First-principles data

Within DFT-PBEsol, the zirconium tungsten telluride ZrWTe8 [P422, no. 89] is found to have a unit cell volume (Z = 1) of 288.7 Å³. intermetallic RuAl3 [Pm-3n, no. 223] was studied in PET-OMAD-S (machine-learned potential), where its unit cell volume equals 114.3 Å³ and its number of atoms in the cell equals 8. Within PBE+D4, the sodium copper indium sulfide NaCuInS3 [Imm2, no. 44] (remark: doubtful: the cell isn't fully relaxed) is found to have a unit cell volume (12 atoms) of 236.3 Å³ and a volume per atom of 19.69 Å³. BaSb2O4 [Pbcn, no. 60] was studied in r2SCAN+rVV10, where its unit cell volume equals 488.0 Å³ and its number of atoms in the cell equals 28.